MoS2(0001) [P63/mmc]/InSb(111)A [F-43m] heterostructure
functional: r2SCAN+rVV10 with HSE06 band edges
valence band offset (MoS2 relative to InSb): -0.954 eV
conduction band offset (MoS2 relative to InSb): 0.403 eV